1. NiAs₂O₆ in No. 162: RPBE cell volume V 95.63 Å³, number of atoms in the cell 9
2. antimony selenide iodide in No. 62: DFT (PBEsol) cell volume V (Z = 4) 370.4 Å³